crystal; symmetry; method; result
PrMg2PdSi; I4/mmm; r²SCAN; "unit cell volume 412.2 Å³; number of formula units Z 4"
LaNiInGa; Cmmm; vdW-DF; "unit cell volume 371.7 Å³; number of formula units Z 4; volume per atom 23.23 Å³"
CSi7; P-43m; MACE-MPA-0 (machine-learned potential); unit cell volume (8 atoms) 138.6 Å³
chalcopyrite silver indium telluride; -; r2SCAN+rVV10; unit cell volume (Z = 4) 535.2 Å³
LaIrGa5; P4/mmm; HSE; "unit cell volume (Z = 1) 136.5 Å³; volume per atom 19.50 Å³"
RuIrZn2; R-3m; r²SCAN; unit cell volume (hexagonal axes, 12 atoms) 165.7 Å³
hetaerolite (zinc manganite); -; BLYP; unit cell volume (28 atoms) 321.7 Å³
Sc2Mn3Fe; Cmcm; r²SCAN; "unit cell volume 383.5 Å³; number of formula units Z 4"
C14H9Cl3N2; P-1; r2SCAN+rVV10; "unit cell volume (Z = 2) 619.9 Å³; volume per atom 11.07 Å³"
Rb6IBr2Cl3; C2/m; r2SCAN+rVV10; "unit cell volume 932.4 Å³; number of formula units Z 2"
LiMg; R-3m; GGA-PBE; "unit cell volume (hexagonal axes) 126.5 Å³; number of formula units Z 3"
SrAuBi; F-43m; MACE-MPA-0 (machine-learned potential); unit cell volume (12 atoms) 373.2 Å³
Ta7Mo; P4/mmm; r2SCAN+rVV10; unit cell volume (8 atoms) 140.2 Å³
LuScO2Br2; P4mm; SevenNet-l3i5+D3(BJ) (machine-learned potential); "unit cell volume 112.3 Å³; number of formula units Z 1"
CoPdSi4; I41/amd; GGA-PBEsol; "unit cell volume 335.8 Å³; number of atoms in the cell 24"
In3GaAlAs5; R3m; GGA-PBEsol; "unit cell volume (hexagonal axes) 779.4 Å³; number of atoms in the cell 30"